First-principles data

Formula, Symmetry, System, Theory, Remark, Result
C8H10K2N2Zn, "C2/c, monoclinic", -, r²SCAN+rVV10, -, effective mass of electrons 5.00 m_0
"Cd0.5625Hg0.4375S/ZnSe heterostructure, pseudomorphic on GaAs(001)", -, -, HSE06 + spin-orbit coupling, -, CBO (ZnSe − Cd0.5625Hg0.4375S) 1.320 eV; VBO (Cd0.5625Hg0.4375S − ZnSe) -0.191 eV; computed Eg(Hg0.4375Cd0.5625S) 1.189 eV; computed Eg(ZnSe) 2.318 eV
Hf2N3H2, "C2/m, monoclinic", -, r²SCAN+D4, -, ΔHf -1.2 eV atom⁻¹
Ba3Hf3As5P, "Cm, monoclinic", -, HISS, -, "average DOS within approximately ±0.4 eV of the Fermi level 0.076 states/eV per atom; energy of mixing ΔE_mix (reference states: BaHfAs2 and BaHfP2, both in space group R-3m) 1.694 meV per atom"
Zr2VMo3, "R-3m, rhombohedral", -, r2SCAN meta-GGA, -, G 57.8 GPa; Young modulus 157 GPa; Poisson ratio 0.36; crystallographic density Dx 8.11 g/cm3; bulk modulus 185 GPa; A^U 0.08
Zr2CrMnCo2, "Cmcm, orthorhombic", -3% biaxial strain in the (100) plane, DFT (PBEsol), -, average DOS within approximately ±0.4 eV of the Fermi level 1.208 states/eV per atom; spin polarisation in the vicinity of the Fermi level -3.80 %; max. atomic spin moment ms 1.234 μB; strain-induced change in total energy 29.38 meV per atom; ⟨σ∥⟩ (tension positive) -11.79 GPa
Cs2TlBiO4, "I-4, tetragonal", -, r²SCAN shifted to the HSE06 gap + spin-orbit coupling, -, "computed energy difference ΔE (absorption onset minus band gap) 0.44 eV; threshold energy for direct absorption of 10 per micrometer 2.02 eV; linear absorption coefficient (direct transitions, 589 nm) 17 per μm; ideal solar cell efficiency η (thickness L = 0.5 μm, direct absorption) 17.5 %"
Si→S substitution at the NiSi2(110)/Si(110) junction interface, -, 1.59×10¹⁴ per cm², r2SCAN meta-GGA, an idealized interface; this method failed its lab check, "energy of an interstitial in bulk Si relative to the main interface site 1.26 eV; energy on the substitutional site in the interior of Si relative to the main interface site 1.32 eV; E(Si site, 5th atomic layer of Si) − E(main interface site) 1.26 eV; E(Si site, 3rd atomic layer of Si) − E(main interface site) 1.12 eV; dopant energy on the Si lattice site in the second Si atomic layer from the interface, relative to the primary interface site 0.23 eV; ΔE vs. main interface site (Si site, atomic layer 1 of Si) 0.00 eV"
K3Gd(BH4)6, P21/c, -, r2SCAN meta-GGA, -, net magnetization 0.2 μB/atom
BaAgZnO3, "P21/c, monoclinic", -, r2SCAN meta-GGA, -, computed smallest direct gap 1.44 eV
"Ga2AsP(001) (P-4m2) [zincblende (100)] with a ZnSiAs2(100) (I-42d) overlayer, lattice match 4", -, -, r²SCAN+rVV10, -, smallest atom-to-atom distance between the two slabs 2.32 angstrom; interface dipole -0.34 eV
Cu3CdTi4O12, "Im-3, cubic", -, r²SCAN+U, -, antiferromagnetic ordering temperature 15 K; magnetic ordering temperature in the mean-field approximation 18 K; TCW -7.1 K; energy span of the magnon dispersion 14 meV; maximum spin-wave velocity 4.1 km/s
Ti6RuAl, "C2/m, monoclinic", -, r2SCAN meta-GGA, -, elastic constant C44 68.1 GPa; elastic constant C55 68.2 GPa; elastic constant C66 55.9 GPa; elastic constant C15 2.0 GPa; elastic constant C25 -12.3 GPa; elastic constant C35 8.3 GPa
Li6Zr2O7, "C2/c, monoclinic", -, r2SCAN meta-GGA, -, "Eg (r2SCAN, no SOC) 4.63 eV"
K2HfF4BrCl, "Cm, monoclinic", at 6 GPa, SevenNet-0 (machine-learned potential), -, average volume per atom 18 A^3/atom
La2Tl2SSe3, P3m1, -, r2SCAN meta-GGA, -, effective mass of electrons 0.81 m_0